Simulation summary

MS-PBEl run on Co1 Ni3 Si4 Y2 in P-4m2 (remark: other calculations of this phase find no net moment) finished: magnetic moment = 0.72 μB/formula unit
r2SCAN run on La1 Ru2 Th1 in I-4m2 finished: magnetic moment = 0.00 μB/formula unit
r2SCAN+U run on Ca1 O12 V4 Zn3 in P-1 finished: magnetic moment = 4.0 μB/formula unit
r2SCAN run on calcium metaborate in Pbcn finished: magnetic moment = 0.00 μB/formula unit
mBEEF run on Mn2 Pu1 Si2 in I4/mmm (remark: doubtful; other calculations of this phase find no net moment) finished: magnetic moment = 0.89 μB/formula unit
r2SCAN run on La5 Mn1 Pb3 in Pbcm finished: magnetic moment = 2.05 μB/formula unit
PBEsol run on Au8 Co1 in I4/mmm (remark: not the ground state) finished: magnetic moment = 1.68 μB/formula unit
r2SCAN run on Na1 Pd4 Sr1 in Cmmm finished: magnetic moment = 0.00 μB/formula unit